Formula; Symmetry; Method; Remark; Result
TaNbAl6; P4/mmm; MACE-MPA-0 (machine-learned potential); -; "unit cell volume 122.9 Å³; number of formula units Z 1"
MnFe3; P-6m2, No. 187; PBEsol; -; unit cell volume (4 atoms) 39.66 Å³
Tl2MnI6; P4/mnc, No. 128; r²SCAN+U; -; "unit cell volume 684.4 Å³; number of atoms in the cell 18"
Zr2WMoAl12; Pmmm, No. 47; EAM (force field); doubtful: it relaxed to a cell whose proportions differ from the given one's by over 8%; "unit cell volume 280.3 Å³; number of formula units Z 1; volume per atom 17.52 Å³"
Sc6PAs5; C2/m, No. 12; PET-OMat-S (machine-learned potential); -; unit cell volume (24 atoms) 488.7 Å³
ScMo2B4; Immm; r2SCAN; -; "unit cell volume (14 atoms) 139.9 Å³; volume per atom 9.990 Å³"
Fe7Al; Fm-3m; r2SCAN; -; unit cell volume (Z = 4) 388.6 Å³
In2GaAlN4; Imm2, No. 44; PBEsol; -; "unit cell volume 212.3 Å³; number of formula units Z 2; volume per atom 13.27 Å³"
Ba2Mg3In5; P-4m2, No. 115; r2SCAN; -; unit cell volume (Z = 1) 301.5 Å³
Sc3InN4; C2/m, No. 12; r2SCAN; -; unit cell volume (16 atoms) 188.4 Å³
K2AgPdF6; Fm-3m, No. 225; r2SCAN; -; "unit cell volume 636.4 Å³; number of formula units Z 4"
SnSb2As; Pmm2; PBEsol; -; "unit cell volume 107.1 Å³; number of formula units Z 1"